First-principles data

Calculations on LiTi3N4 in Cmmm with r2SCAN yield a calculated Eg of 0.00 eV.

Calculations on Pt3AuZn4 in P4/mmm with r2SCAN yield a calculated Eg of 0.00 eV.

With HSE06, we obtain for Al2AsBi in I-42d, No. 122 a calculated Eg of 1.32 eV.

Calculations on AlCuSeS in I212121, No. 24 with DD-RSH-CAM with spin-orbit coupling yield a calculated Eg of 3.31 eV.

With HISS, we obtain for a GaIrV(10-10) slab in P-62m, No. 189 (12.4 Å film) a calculated Eg of 0.00 eV.

Calculations on V3BiO9 in C2221, No. 20 with DD-r2SCANH with spin-orbit coupling yield a calculated Eg of 4.59 eV.

Calculations on Sc2CrNpO8 in Cmmm with r2SCAN yield a calculated Eg of 0.67 eV.

Calculations on CSe2 in Pa-3, No. 205 (at 0.5 GPa) with r2SCAN yield a calculated Eg of 2.77 eV.